Calculated properties

VW (P4/nmm); r2SCAN meta-GGA; absorption of a small sphere in water (400 to 700 nm) 11 μm²/μm³; absorption of a small sphere in water (700 to 1350 nm) 4.7 μm²/μm³
La6RuGa2 (P-62m); r2SCAN meta-GGA; absorption of a small sphere in water (400 to 700 nm) 14 μm²/μm³; absorption of a small sphere in water (700 to 1350 nm) 4.6 μm²/μm³
Ca3Pd2Zn2P4 (P-3m1); r2SCAN meta-GGA; absorption of a small sphere in water (400 to 700 nm) 12 μm²/μm³; absorption of a small sphere in water (700 to 1350 nm) 11 μm²/μm³
PtScSi3 (Cmmm); r2SCAN meta-GGA; absorption of a small sphere in water (400 to 700 nm) 12 μm²/μm³; absorption of a small sphere in water (700 to 1350 nm) 5.7 μm²/μm³
Al2MgNi3 (P4/mmm); r2SCAN meta-GGA; absorption of a small sphere in water (400 to 700 nm) 23 μm²/μm³; absorption of a small sphere in water (700 to 1350 nm) 6.9 μm²/μm³
Cu3IrY3 (C2/m); r2SCAN meta-GGA; absorption of a small sphere in water (400 to 700 nm) 19 μm²/μm³; absorption of a small sphere in water (700 to 1350 nm) 5.9 μm²/μm³
InP2Pd7 (I4/mmm); r2SCAN meta-GGA; absorption of a small sphere in water (400 to 700 nm) 19 μm²/μm³; absorption of a small sphere in water (700 to 1350 nm) 4.5 μm²/μm³
AsBaBiZn (I4/mmm); r2SCAN+rVV10; absorption of a small sphere in water (400 to 700 nm) 15 μm²/μm³; absorption of a small sphere in water (700 to 1350 nm) 8.5 μm²/μm³
HfP2Rh2 (P-3m1); r2SCAN meta-GGA; absorption of a small sphere in water (400 to 700 nm) 14 μm²/μm³; absorption of a small sphere in water (700 to 1350 nm) 7.2 μm²/μm³
MgPt2Zn3 (P6/mmm); r2SCAN meta-GGA; absorption of a small sphere in water (400 to 700 nm) 27 μm²/μm³; absorption of a small sphere in water (700 to 1350 nm) 4.4 μm²/μm³
CaLaAgGe (F-43m); r2SCAN meta-GGA; absorption of a small sphere in water (400 to 700 nm) 15 μm²/μm³; absorption of a small sphere in water (700 to 1350 nm) 6.6 μm²/μm³
TmAgSn (P-62m); r2SCAN meta-GGA; absorption of a small sphere in water (400 to 700 nm) 11 μm²/μm³; absorption of a small sphere in water (700 to 1350 nm) 3.9 μm²/μm³
CuFe2Ni (P4mm); r2SCAN meta-GGA; absorption of a small sphere in water (400 to 700 nm) 16 μm²/μm³; absorption of a small sphere in water (700 to 1350 nm) 4.5 μm²/μm³
Au2La8Zn (C2/m); r2SCAN meta-GGA; absorption of a small sphere in water (400 to 700 nm) 17 μm²/μm³; absorption of a small sphere in water (700 to 1350 nm) 4.0 μm²/μm³
HfIrV (Imma); r2SCAN meta-GGA; absorption of a small sphere in water (400 to 700 nm) 11 μm²/μm³; absorption of a small sphere in water (700 to 1350 nm) 3.9 μm²/μm³
Al5MnZr (P4/mmm); r2SCAN meta-GGA; absorption of a small sphere in water (400 to 700 nm) 15 μm²/μm³; absorption of a small sphere in water (700 to 1350 nm) 4.2 μm²/μm³
CuScSi (P21/m); r2SCAN meta-GGA; absorption of a small sphere in water (400 to 700 nm) 13 μm²/μm³; absorption of a small sphere in water (700 to 1350 nm) 4.0 μm²/μm³
Sr2Ni3Ge5 (Ibam); r2SCAN meta-GGA; absorption of a small sphere in water (400 to 700 nm) 20 μm²/μm³; absorption of a small sphere in water (700 to 1350 nm) 6.3 μm²/μm³
Sr3Cu4Zn4 (C2/m); r2SCAN meta-GGA; absorption of a small sphere in water (400 to 700 nm) 30 μm²/μm³; absorption of a small sphere in water (700 to 1350 nm) 4.2 μm²/μm³
Au2GaLaSi (P4/nmm); r2SCAN meta-GGA; absorption of a small sphere in water (400 to 700 nm) 17 μm²/μm³; absorption of a small sphere in water (700 to 1350 nm) 8.1 μm²/μm³
B6BaRh12 (R-3m); r2SCAN meta-GGA; absorption of a small sphere in water (400 to 700 nm) 14 μm²/μm³; absorption of a small sphere in water (700 to 1350 nm) 4.8 μm²/μm³
HfNb2C3 (P-3m1); r2SCAN meta-GGA; absorption of a small sphere in water (400 to 700 nm) 16 μm²/μm³; absorption of a small sphere in water (700 to 1350 nm) 8.0 μm²/μm³
GdRu2Si2 (I4/mmm); r2SCAN meta-GGA; absorption of a small sphere in water (400 to 700 nm) 17 μm²/μm³; absorption of a small sphere in water (700 to 1350 nm) 8.1 μm²/μm³
Cu5Pt6Sn (Immm); r2SCAN meta-GGA; absorption of a small sphere in water (400 to 700 nm) 16 μm²/μm³; absorption of a small sphere in water (700 to 1350 nm) 5.5 μm²/μm³